Simulation summary

When ZrMo2O7 in No. 15 is calculated with r²SCAN+rVV10 (remark: the magnetic order is undecided), the total magnetic moment per atom is 0.00 Bohr magnetons per atom. When Mg5Al6O14 in Pmma is calculated with DFT-r2SCAN, the total magnetic moment per atom is 0.00 Bohr magnetons per atom. When BiCu2Br6 in C2/m is calculated with r²SCAN+rVV10, the calculated full band gap of the gapped spin channel is 2.32 eV. When In2Ga2Al3As7 in No. 160 is calculated with DFT-PBEsol, the frequency of the lowest Γ-point optical mode (negative values denote imaginary frequencies) is 30.53 1/cm, the Tr(κL)/3 at room temperature is 15.34 W/m-K, the in-plane (⊥ c) lattice thermal conductivity at room temperature is 18.66 W/m-K and the orientation-averaged phonon thermal conductivity at room temperature for isotopically pure material is 15.41 W/m-K. When In4As3Se in No. 121 is calculated with phonons alone in r²SCAN, at 300 K, the electron λ_mfp (300 K, r2SCAN, any SOC correction applied) is 8.8 nm and the ρph(300 K) from r2SCAN with any SOC correction is 35.08 μΩ-cm. We ran r²SCAN+rVV10 on an α2-Ti3Al(20-21)/tetragonal Si3Ge(110) [diamond structure (100)] stack and found that its closest atomic contact across the interface is 2.45 Å and its interface dipole potential step ΔV is -0.20 eV. When GeSi3 in P-4m2 is calculated with DFT-r2SCAN (remark: signs depend on the cell's orientation), the NLO coefficient d31 is 1.51 pm/V. When O vacancy in Rb2Na3ReO6 in C2/m (site 4i at 0.3 0 0.67) is calculated with r²SCAN with HSE06 band edges (remark: further charges may be stable), the no. of unpaired e⁻ (charge +2) is 0.00 and the no. of unpaired e⁻ (charge +1) is 1. We ran DFT-r2SCAN on YPt2Si2 in No. 129 and found that its volume-normalized absorption cross section of a small nanosphere in water (400–700 nm) is 20 μm²/μm³ and its volume-normalized absorption cross section of a small nanosphere in water (700–1350 nm) is 7.9 μm²/μm³. We ran DFT-r2SCAN on SrNbTeO6 in No. 163 and found that its density of states at the Fermi level is 0.38 per eV per atom. We ran SevenNet-0 (machine-learned potential) on RbVSe2 in No. 119 and found that its frequency of the lowest Γ-point optical mode (negative values denote imaginary frequencies) is 49.49 1/cm. We ran MACE-MPA-0 (machine-learned potential) on CdZn4O5 in I-4m2 and found that its formation energy from the elements is -1.47 eV per atom. We ran r²SCAN+U on ferrotapiolite (iron(II) tantalate) and found that its average linear thermal expansion coefficient at 1000 K is 6.5 ppm/°C and its average linear thermal expansion coefficient at 1300 K is 6.6 ppm/°C. When B2AsP in No. 115 (superlattice period 2 + 2) is calculated with DD-PBE0, the calculated band-gap energy is 1.49 eV. We ran DFT-r2SCAN on Sr2PdHfO6 in No. 14 (at a temperature of 300 K) and found that its phonon thermal conductivity (κph) is 3.8 W/m-K, its phonon thermal conductivity of the isotopically pure crystal is 3.8 W/m-K, its κph with boundary scattering for 100 nm grains is 2.9 W/m-K, its phononic thermal diffusivity is 1.5 mm²/s, its isochoric volumetric heat capacity is 2.60 MJ/(m³ K) and its mode-heat-capacity-weighted average anharmonic linewidth as a percentage of frequency is 2.4. When half-Heusler MnCoTe (-3% uniaxial strain parallel to [111]) is calculated with DFT-PBEsol, the cell volume per atom is 15.8 Å³ per atom. We ran DFT-r2SCAN on MgPb3Se3Te in No. 25 and found that its cell volume per atom is 28.8 Å³ per atom. When KCoMoS3 in P21/m is calculated with DFT-r2SCAN, the b-axis hole mass mh,b is 1.3 m_e and the effective hole mass mh parallel to [101] is 1.8 m_e. When AgCu in No. 194 is calculated with vdW-DF3-opt2, the density of states within about 0.2 eV of the Fermi energy is 0.274 states/eV per atom and the avg. Fermi velocity vF is 8.033 10⁵ m/s. When the (001) surface of ScCuSe2 in C2/m (11.7 Å film) is calculated with DFT-r2SCAN, the E_vac − E_CBM is 3.78 eV. We ran DFT-r2SCAN on Dy2Co2Al in No. 71 and found that its Drude plasma energy ħΩ_p is 2.38 eV, its square root of the mean-square Fermi velocity is 2.41 ×10⁵ m/s, its ρλ is 22.7 ×10⁻¹⁶ Ω m², its lowest free-carrier plasma energy is 2.24 eV, its maximum plasma frequency is 2.55 eV and its resistivity × MFP along the best axis is 20.8 ×10⁻¹⁶ Ω m². When titanium(III) oxychloride in No. 59 (at a temperature of 600 K) is calculated with r²SCAN+U+rVV10, the 50% thermal conductivity accumulation frequency is 103 1/cm and the 90% thermal conductivity accumulation frequency is 511 1/cm. When CaRu2Al2B in No. 123 is calculated with DFT-r2SCAN, the Drude plasma energy ħΩ_p is 4.12 eV, the square root of the mean-square Fermi velocity is 5.48 ×10⁵ m/s, the ρλ is 16.2 ×10⁻¹⁶ Ω m², the lowest free-carrier plasma energy is 4.10 eV, the maximum plasma frequency is 4.13 eV and the resistivity × MFP along the best axis is 16.0 ×10⁻¹⁶ Ω m². When Ta4Cu in No. 69 is calculated with PET-OMAD-S (machine-learned potential) (remark: without LO-TO splitting), the highest-frequency Γ mode without LO–TO splitting is 210 1/cm.